{"formula": "tetragonal Ba2Au4AlGe3", "sg": "P-4m2, #115", "xc": "r2SCAN", "(ρλ)_max (worst transport axis) [×10⁻¹⁶ Ω m²]": 24.6}
{"formula": "Pd6As2Se", "sg": "C2/m", "xc": "r2SCAN", "(ρλ)_max (worst transport axis) [×10⁻¹⁶ Ω m²]": 25.7}